Calculated properties

Calculations on trigonal BaCrIO6 [P312] with DFT-r2SCAN yield a Curie Weiss temperature of -72 K. Calculations on monoclinic Fe10CoPd [C2/m] with EAM (force field) yield a volume of 12 Å³/atom.